{"formula": "SrMg5P4", "sg": "P-3m1", "case": "(10-10) surface, ending in half a plane of Mg2P2 over half a plane of Mg2P2 and SrMg, from the bulk band edges", "xc": "HSE06", "surface ionization potential (IP) [eV]": 5.4}
{"formula": "LuCu2O4", "sg": "C2/c", "case": "(111) surface, outermost layer O, subsurface Cu, from the bulk band edges", "xc": "r²SCAN", "surface ionization potential (IP) [eV]": 5.9}